Computed values

## orthorhombic Co2F8Fe (Fmm2, no. 42)
r2SCAN+U results
hull distance: 62 meV atom⁻¹
mass per unit volume: 4.50 g/cc

## monoclinic I6LiNb (C2/m, no. 12)
r2SCAN+rVV10 results
hull distance: 45 meV atom⁻¹
cohesive energy: 2.83 eV per atom
mass per unit volume: 4.99 g/cc
DFT+SOC formation energy: -0.682 eV per atom

## monoclinic CdO6Sr2U (P21/c, no. 14)
DFT-r2SCAN results
hull distance: 2 meV atom⁻¹
cohesive energy: 5.69 eV per atom
mass per unit volume: 6.88 g/cc
DFT+SOC formation energy: -2.996 eV per atom

## cubic Br8Li6Mn (Fm-3m, no. 225)
r2SCAN+U results
hull distance: 5 meV atom⁻¹
mass per unit volume: 3.68 g/cc